Task: estimate the r2SCAN+rVV10 result for C18H18FNO (P-1, triclinic).
Answer: number of 2p electrons per carbon atom in filled states 2.8, occupied C 2p band centre relative to the VBM -5.31 eV, number of 1s electrons per hydrogen atom in filled states 0.7, occupied H 1s band centre relative to the VBM -5.94 eV, number of 2p electrons per oxygen atom in filled states 4.4 and occupied O 2p band centre relative to the VBM -4.09 eV

Q: What does r2SCAN+rVV10 give for C2H12GaN2O11P3 (Cc, monoclinic)?
A: The number of 2p electrons per oxygen atom in filled states is 5.0 and the occupied O 2p band centre relative to the VBM is -2.91 eV.

Q: What does r2SCAN+rVV10 give for YbGa2Se4 (ytterbium gallium selenide) (Cccm, orthorhombic)?
A: The number of 4p electrons per selenium atom in filled states is 4.5 and the barycentre of the filled part of the Se 4p band referenced to the Fermi energy is -4.20 eV.

Task: estimate the DFT (r2SCAN) result for Zr6Ru7Ga16 intermetallic (Fm-3m, cubic).
Answer: number of 4p electrons per gallium atom in filled states 2.1 and barycentre of the filled part of the Ga 4p band referenced to the Fermi energy -3.71 eV

Task: estimate the DFT (r2SCAN) result for La2PdZn3 intermetallic (Fmmm, orthorhombic).
Answer: number of 3d electrons per zinc atom in filled states 9.9 and barycentre of the filled part of the Zn 3d band referenced to the Fermi energy -7.39 eV

Q: What does r2SCAN+rVV10 give for Br2 I1 Pb1 (C2/m, monoclinic)?
A: The number of 6s electrons per lead atom in filled states is 2.0, the occupied Pb 6s band centre relative to the VBM is -6.81 eV, the number of 6p electrons per lead atom in filled states is 1.4, the number of 5p electrons per iodine atom in filled states is 5.0, the occupied I 5p band centre relative to the VBM is -1.88 eV and the number of 4p electrons per bromine atom in filled states is 5.4.

Q: What does DFT (r2SCAN) give for ScNbCoRu (P4mm)?
A: The number of 4d electrons per ruthenium atom in filled states is 7.4 and the barycentre of the filled part of the Ru 4d band referenced to the Fermi energy is -2.71 eV.

Task: estimate the r2SCAN+rVV10 result for Rb6MgBr8 (rubidium magnesium bromide) (Fm-3m, cubic).
Answer: number of 4p electrons per rubidium atom in filled states 6.0, occupied Rb 4p band centre relative to the VBM -8.90 eV, number of 4p electrons per bromine atom in filled states 5.8 and occupied Br 4p band centre relative to the VBM -0.65 eV

Task: estimate the r2SCAN+rVV10 result for As2 F14 H2 Zn1 (P-1, triclinic).
Answer: number of 3d electrons per zinc atom in filled states 10, occupied Zn 3d band centre relative to the VBM -2.46 eV, number of 4s electrons per arsenic atom in filled states 0.6, occupied As 4s band centre relative to the VBM -8.61 eV, number of 4p electrons per arsenic atom in filled states 0.9 and occupied As 4p band centre relative to the VBM -4.66 eV

Task: estimate the r2SCAN+rVV10 result for RbKSeS (P3m1).
Answer: number of 4p electrons per rubidium atom in filled states 6.0, occupied Rb 4p band centre relative to the VBM -10.95 eV, number of 3p electrons per potassium atom in filled states 6.0, occupied K 3p band centre relative to the VBM -13.42 eV, number of 4p electrons per selenium atom in filled states 4.8 and occupied Se 4p band centre relative to the VBM -1.73 eV

Task: estimate the DFT (r2SCAN) result for SrCeCuSeS2 (Cmcm).
Answer: number of 5d electrons per cerium atom in filled states 1.8, number of 4f electrons per cerium atom in filled states 1.3, occupied Ce 4f band centre relative to the VBM -0.25 eV, number of 3d electrons per copper atom in filled states 9.7, occupied Cu 3d band centre relative to the VBM -2.69 eV and number of 4p electrons per selenium atom in filled states 4.9

Q: What does DFT (r2SCAN) give for Nb3V8Sn intermetallic (P3m1, trigonal)?
A: The number of 4d electrons per niobium atom in filled states is 4.3, the barycentre of the filled part of the Nb 4d band referenced to the Fermi energy is -1.68 eV, the number of 3d electrons per vanadium atom in filled states is 4.0, the barycentre of the filled part of the V 3d band referenced to the Fermi energy is -1.40 eV, the number of 5s electrons per tin atom in filled states is 1.3 and the barycentre of the filled part of the Sn 5s band referenced to the Fermi energy is -8.49 eV.

Task: estimate the r2SCAN+rVV10 result for Al2Te3 (aluminum telluride) (R3, rhombohedral).
Answer: number of 3p electrons per aluminum atom in filled states 1.8, number of 5s electrons per tellurium atom in filled states 1.7, occupied Te 5s band centre relative to the VBM -11.25 eV, number of 5p electrons per tellurium atom in filled states 4.4 and occupied Te 5p band centre relative to the VBM -2.82 eV

Task: estimate the DFT (r2SCAN) result for Sc5TaN6 (scandium tantalum nitride) (C2/m, monoclinic).
Answer: number of 3d electrons per scandium atom in filled states 1.5, barycentre of the filled part of the Sc 3d band referenced to the Fermi energy -4.16 eV, number of 5d electrons per tantalum atom in filled states 2.9, barycentre of the filled part of the Ta 5d band referenced to the Fermi energy -5.04 eV, number of 2p electrons per nitrogen atom in filled states 4.2 and barycentre of the filled part of the N 2p band referenced to the Fermi energy -4.62 eV

Q: What does DFT (r2SCAN) give for MgAgAs (magnesium silver arsenide) (F-43m, cubic)?
A: The number of 4d electrons per silver atom in filled states is 9.9, the barycentre of the filled part of the Ag 4d band referenced to the Fermi energy is -4.89 eV, the number of 4s electrons per arsenic atom in filled states is 1.8, the barycentre of the filled part of the As 4s band referenced to the Fermi energy is -11.43 eV, the number of 4p electrons per arsenic atom in filled states is 4.8 and the barycentre of the filled part of the As 4p band referenced to the Fermi energy is -3.24 eV.

Task: estimate the DFT (r2SCAN) result for Ca2NiPdSn4 intermetallic (Amm2, orthorhombic).
Answer: number of 3d electrons per nickel atom in filled states 9.0, barycentre of the filled part of the Ni 3d band referenced to the Fermi energy -1.91 eV, number of 4d electrons per palladium atom in filled states 9.4, barycentre of the filled part of the Pd 4d band referenced to the Fermi energy -3.73 eV, number of 5s electrons per tin atom in filled states 1.6 and barycentre of the filled part of the Sn 5s band referenced to the Fermi energy -7.55 eV

Task: estimate the DFT (r2SCAN) result for Nb2PdGa intermetallic (P4/mmm, tetragonal).
Answer: number of 4p electrons per gallium atom in filled states 2.3 and barycentre of the filled part of the Ga 4p band referenced to the Fermi energy -3.06 eV

Q: What does DFT (r2SCAN) give for Zr4RhCd intermetallic (P4/mmm, tetragonal)?
A: The number of 4d electrons per zirconium atom in filled states is 3.1, the barycentre of the filled part of the Zr 4d band referenced to the Fermi energy is -1.70 eV, the number of 4d electrons per rhodium atom in filled states is 8.3, the barycentre of the filled part of the Rh 4d band referenced to the Fermi energy is -3.02 eV, the number of 4d electrons per cadmium atom in filled states is 9.9 and the barycentre of the filled part of the Cd 4d band referenced to the Fermi energy is -9.05 eV.

Task: estimate the r2SCAN+rVV10 result for As3 Ba6 Br2 I1 (C2/m, monoclinic).
Answer: number of 5p electrons per barium atom in filled states 6.0, occupied Ba 5p band centre relative to the VBM -12.91 eV, number of 4s electrons per arsenic atom in filled states 1.8, occupied As 4s band centre relative to the VBM -8.29 eV, number of 4p electrons per arsenic atom in filled states 5.0 and occupied As 4p band centre relative to the VBM -0.35 eV

Task: estimate the DFT (r2SCAN) result for tetrabasic lead sulfate (Pb5O4(SO4)).
Answer: number of 2p electrons per oxygen atom in filled states 4.9 and occupied O 2p band centre relative to the VBM -2.79 eV

Q: What does DFT (r2SCAN) give for GdPd2Cd intermetallic (P6_3/mmc, hexagonal)?
A: The number of 5d electrons per gadolinium atom in filled states is 2.1, the barycentre of the filled part of the Gd 5d band referenced to the Fermi energy is -2.50 eV, the number of 4f electrons per gadolinium atom in filled states is 7.0, the barycentre of the filled part of the Gd 4f band referenced to the Fermi energy is -5.50 eV, the number of 4d electrons per palladium atom in filled states is 9.4 and the barycentre of the filled part of the Pd 4d band referenced to the Fermi energy is -3.02 eV.

Task: estimate the DFT (r2SCAN) result for EuSb2O4Cl (P4/mmm).
Answer: number of 5d electrons per europium atom in filled states 1.1, occupied Eu 5d band centre relative to the VBM -3.98 eV, number of 4f electrons per europium atom in filled states 6.2, occupied Eu 4f band centre relative to the VBM -1.45 eV, number of 5s electrons per antimony atom in filled states 1.6 and occupied Sb 5s band centre relative to the VBM -6.52 eV

Task: estimate the r2SCAN+U result for orthorhombic SmCoO3.
Answer: number of 5d electrons per samarium atom in filled states 1.2, occupied Sm 5d band centre relative to the VBM -2.99 eV, number of 3d electrons per cobalt atom in filled states 7.1, occupied Co 3d band centre relative to the VBM -2.24 eV, number of 2p electrons per oxygen atom in filled states 4.9 and occupied O 2p band centre relative to the VBM -2.56 eV

Task: estimate the DFT (r2SCAN) result for ordered Hf2.5Zr0.5N2 (C2/m, monoclinic).
Answer: number of 5d electrons per hafnium atom in filled states 2.7, barycentre of the filled part of the Hf 5d band referenced to the Fermi energy -2.84 eV, number of 4d electrons per zirconium atom in filled states 2.5, barycentre of the filled part of the Zr 4d band referenced to the Fermi energy -4.13 eV, number of 2p electrons per nitrogen atom in filled states 4.1 and barycentre of the filled part of the N 2p band referenced to the Fermi energy -5.52 eV

Q: What does DFT (r2SCAN) give for Sc2CoAuGa4 (Amm2)?
A: The number of 3d electrons per scandium atom in filled states is 1.9, the barycentre of the filled part of the Sc 3d band referenced to the Fermi energy is -2.00 eV, the number of 3d electrons per cobalt atom in filled states is 8.0, the barycentre of the filled part of the Co 3d band referenced to the Fermi energy is -1.29 eV, the number of 5d electrons per gold atom in filled states is 9.4 and the barycentre of the filled part of the Au 5d band referenced to the Fermi energy is -5.92 eV.

Q: What does r2SCAN+rVV10 give for La3 Si1 Te2 (Immm, orthorhombic)?
A: The number of 5s electrons per tellurium atom in filled states is 1.6, the barycentre of the filled part of the Te 5s band referenced to the Fermi energy is -11.91 eV, the number of 5p electrons per tellurium atom in filled states is 4.4 and the barycentre of the filled part of the Te 5p band referenced to the Fermi energy is -3.65 eV.

Q: What does DFT (r2SCAN) give for CaCoRhGe2 (calcium cobalt rhodium germanide) (I-4m2, tetragonal)?
A: The number of 3d electrons per cobalt atom in filled states is 8.0, the barycentre of the filled part of the Co 3d band referenced to the Fermi energy is -1.68 eV, the number of 4d electrons per rhodium atom in filled states is 8.5, the barycentre of the filled part of the Rh 4d band referenced to the Fermi energy is -3.14 eV, the number of 4s electrons per germanium atom in filled states is 1.5 and the barycentre of the filled part of the Ge 4s band referenced to the Fermi energy is -9.24 eV.

Q: What does DFT (r2SCAN) give for WFe2Pt intermetallic (I-4m2, tetragonal)?
A: The number of 5d electrons per tungsten atom in filled states is 5.0, the barycentre of the filled part of the W 5d band referenced to the Fermi energy is -3.37 eV, the number of 3d electrons per iron atom in filled states is 6.7, the barycentre of the filled part of the Fe 3d band referenced to the Fermi energy is -2.74 eV, the number of 5d electrons per platinum atom in filled states is 8.8 and the barycentre of the filled part of the Pt 5d band referenced to the Fermi energy is -4.74 eV.

Task: estimate the DFT (r2SCAN) result for Sc3Ni4As4 (scandium nickel arsenide) (Immm, orthorhombic).
Answer: number of 3d electrons per scandium atom in filled states 2.0, barycentre of the filled part of the Sc 3d band referenced to the Fermi energy -2.83 eV, number of 3d electrons per nickel atom in filled states 8.9, barycentre of the filled part of the Ni 3d band referenced to the Fermi energy -2.22 eV, number of 4s electrons per arsenic atom in filled states 1.6 and barycentre of the filled part of the As 4s band referenced to the Fermi energy -12.41 eV

Q: What does DFT (r2SCAN) give for LiBaGaF6 (lithium barium gallium fluoride) (P312, trigonal)?
A: The number of 2p electrons per fluorine atom in filled states is 5.7 and the occupied F 2p band centre relative to the VBM is -1.09 eV.

Task: estimate the DFT (r2SCAN) result for Ba2Ga2O5 (barium gallium oxide) (Imma, orthorhombic).
Answer: number of 5p electrons per barium atom in filled states 5.8, occupied Ba 5p band centre relative to the VBM -10.22 eV, number of 4s electrons per gallium atom in filled states 0.5, occupied Ga 4s band centre relative to the VBM -5.77 eV, number of 4p electrons per gallium atom in filled states 0.8 and occupied Ga 4p band centre relative to the VBM -3.39 eV

Q: What does r2SCAN+rVV10 give for Br9 Cs2 Rb1 Sb2 (P-3m1, trigonal)?
A: The number of 5p electrons per cesium atom in filled states is 6.0, the occupied Cs 5p band centre relative to the VBM is -7.78 eV, the number of 4p electrons per rubidium atom in filled states is 6.0, the occupied Rb 4p band centre relative to the VBM is -10.74 eV, the number of 5s electrons per antimony atom in filled states is 1.9 and the occupied Sb 5s band centre relative to the VBM is -7.97 eV.